First-principles data

Q: What does r2SCAN meta-GGA give for LiCa2NiN2 in Pmmm (wavelength: 5000, thickness: 10)?
A: The CIELAB b* is -5, the C* is 6, the solar absorptivity of a planar surface is 69 %, the light transmittance τ_v of a layer of thickness 10 nm under daylight illumination is 70 %, the hyperbolic bandwidth is 1.24 eV and the reflectance difference between polarizations at 5000 nm is 70 points.